Formula, Space group, System, Method, Remark, Result, observed
NaCl(110) [Fm-3m]/Ga2O3(100) [C2/m], -, -, r2SCAN+rVV10, -, work of separation 0.513 J/m²; shortest distance across 2.48 Å; interface dipole -0.713 eV, -
lanthanum nickel antimonide LaNiSb, P-6m2, -, r2SCAN, -, permittivity at 633 nm (ε1) 4.6; permittivity at 633 nm (ε2) 11, -
Cu-Ga-Al compound Cu6Ga2Al, C2/m, -, r2SCAN, -, field gradient Vzz (Ga) 1.16 ×10²¹ V/m²; field gradient's asymmetry (Ga) 0.02; quadrupole coupling size (Ga) 4.80 MHz; highest NQR line (Ga) 2.40 MHz; field gradient Vzz (Al) -0.49 ×10²¹ V/m²; field gradient's asymmetry (Al) 0.00, -
potassium calcium manganese fluoride K4CaMn3F12, Im-3m, -, r2SCAN+U, -, field gradient's asymmetry (Mn) 0.00; quadrupole coupling size (Mn) 15.0 MHz; highest NQR line (Mn) 4.49 MHz, -
Rb3Nb2AsSe11, Cc, -, B3LYP, -, calculated band gap 2.44 eV, -
Ta-Rh-Ga compound TaRh6Ga5, Cmmm, -, r2SCAN, -, colour CIELAB (L*) 75; colour CIELAB (a*) 0.00; colour CIELAB (b*) -1; colour CIELAB (C*) 1, -
NaInH4, Cmcm, -, r2SCAN+D3(BJ), -, formation energy -0.04 eV/atom, -
HoHg(110) [Pm-3m]/Ba3MgNb2O9(11-20) [P-3m1], -, -, r2SCAN+rVV10, -, shortest distance across 2.19 Å; interface dipole 0.790 eV, -
niobium oxynitride, P1, -, r2SCAN, -, mean Bader basin volume (Nb) 9.2 Å³; mean Bader basin volume (O) 11.4 Å³; mean Bader basin volume (N) 11.6 Å³, -
Ag3TeS3, P21/m, -, r2SCAN, -, calculated band gap 0.00 eV, -
scandium vanadium boride Sc2VB6, P6/mmm, -, r2SCAN, -, bulk modulus 211 GPa, -
Ba-Ag-Zn compound Ba4Ag2Zn, I4/mmm, -, r2SCAN, -, interband ε2 (0.5 eV) 44; interband ε2 (0.75 eV) 34; interband ε2 (1 eV) 15; interband ε2 (1.25 eV) 12; interband ε2 (1.5 eV) 9.4; interband ε2 (2 eV) 4.9, -
Cd4SSeTe2, R3m, -, r2SCAN, without LO-TO splitting, highest zone-center phonon 267 cm-1, -
hafnium vanadium germanide HfVGe, P4/nmm, -, r2SCAN, -, "sizes of spin moments (with spin-orbit coupling, V) 0.80 μB", -
sodium hexanitroiridate(III), R-3m, -, r2SCAN, -, distance to the next valence band 0.00 eV, -
thallium barium copper fluoride Tl2Ba2Cu3F12, Pn-3, -, r2SCAN, -, formation energy -2.60 eV/atom, -
cesium lithium plutonium chloride CsLiPuCl5, C2/c, -, r2SCAN+rVV10, -, volume 32.0 Å³/atom, -
Ni-Au-Sn compound Ni2AuSn4, R-3m, biaxially strained by +3.6% in the (11-20) plane, TASK, -, density of states within about 0.2 eV of the Fermi level 0.373 states/eV per atom, -
La-Pd-In compound LaPdIn6, P4/mmm, -, r2SCAN, -, width of hyperbolic range 0.00 eV; mean interband ε2 from 800 to 2500 nm 38, -
AgCu2PTe4, I-42m, -, PBEsol, -, bulk modulus 59 GPa, -
film of Ga2AsP(100) [P-4m2] [zincblende (110)] on AgScO2(01-12) [R-3m], -, -, r2SCAN+rVV10 with HSE06 band edges, -, valence offset (film less substrate) 1.97 eV; conduction offset (film less substrate) 0.207 eV, -
Au-Al compound Au4Al3, I4/mmm, -, r2SCAN, -, density 12.49 g/cm³; energy above competing phases 21 meV/atom; cohesive energy 3.85 eV/atom; states at Fermi level 0.14 per eV per atom, -
Sr7Nb2O12, P2/c, (100) surface, r2SCAN, "on (100), next to O and Sr", barrier to splitting gaseous H2 in r2SCAN 0.18 eV; barrier to splitting adsorbed H2 in r2SCAN 0.29 eV; transition-state energy for splitting H2 in r2SCAN 0.18 eV; energy of H2's fragments side by side in r2SCAN 0.05 eV, -
actinium zinc cobalt oxide Ac2ZnCoO6, R-3, -, r2SCAN+U shifted to the HSE06 gap, -, refractive index at long wavelengths 2.51; electronic permittivity 6.31; refractive index at 589 nm 2.78; birefringence at long wavelengths 0.007; birefringence at 589 nm 0.017; onset of direct absorption at 1 per μm 2.76 eV, -
molybdenum manganese phosphide MoMn2P, Cmcm, -, r2SCAN, -, field gradient Vzz (Mo) 1.89 ×10²¹ V/m²; field gradient's asymmetry (Mo) 0.30; quadrupole coupling size (Mo) 1.00 MHz; highest NQR line (Mo) 0.296 MHz; field gradient Vzz (Mn) -1.21 ×10²¹ V/m²; field gradient's asymmetry (Mn) 0.85, -
CrB-type manganese monoboride, -, "double counting: fixed, bands: r2scan, kelvin: 600", "r2SCAN+DMFT at 600 K with a fixed double counting, paramagnetic", -, paramagnet's gap by DMFT 0.0 eV; largest instantaneous local moment along one axis by DMFT 2.17 μB, "MnB (Pnma): band gap = 0 eV (a metal, no gap)"
amorphous Fe68Ta16P9Cu7, -, -, r2SCAN, a learned potential made the glass, density 9.628 g/cm³; mean coordination 12.51; mean bond length 2.636 Å; formation energy 0.020 eV/atom, -
HoGaO3, Pnma, -, r2SCAN, -, bulk over shear modulus 2.14; longitudinal sound speed 6.22 km/s; transverse sound speed 3.34 km/s; mean sound speed 3.73 km/s; Debye temperature 501 K; minimum lattice thermal conductivity 1.5 W/(m K), -
zirconium palladium silicide ZrPdSi, P63mc, -, PET-OMat-S (machine-learned potential), -, lowest optical phonon at the zone centre (negative if imaginary) 115.0 cm⁻¹, -
scandium telluride Sc3Te, Pnma, -, r2SCAN, -, Neel temperature 93 K; mean field temperature 121 K; Curie Weiss temperature 31 K; magnon bandwidth 248 meV; fastest magnon speed 50 km/s, -
scandium monogermanide, Cmcm, -, r2SCAN, -, density of states within about 0.2 eV of the Fermi level 0.470 states/eV per atom; mean Fermi velocity 4.774 10⁵ m/s, -
MoMnSi, P-62m, -, r2SCAN, -, formation energy -0.38 eV/atom, -